Computed values

H5IrSr2 in #107 (+3.6% uniaxial strain along [001]) was studied in DD-RSH-CAM, where its computed band gap equals 1.6 eV.

Al2Ce2Lu10O42Pt3Sn7 in #164 was studied in HSE06, where its computed band gap equals 2.1 eV.

Within PBEsol, La2Pb4Pt3Rh in #115 is found to have a computed band gap of 0.0 eV.

Experiment gives IrTi (phase not stated) a band gap of 0 eV (a metal, no gap). Within PBEsol+DMFT, IrTi in #51 is found to have a computed band gap of 0.0 eV.

Cl6K3MgNa in #167 was studied in HSE06, where its computed band gap equals 6.6 eV.

Within HSE06, Ni3SiZn3 in #166 is found to have a computed band gap of 0.0 eV.

ClCoTe in #2 (on the lattice of CoSeCl) was studied in DD-RSH-CAM, where its computed band gap equals 1.5 eV.

Within HSE06, Bi2ClEuO4 in #123 is found to have a computed band gap of 2.3 eV.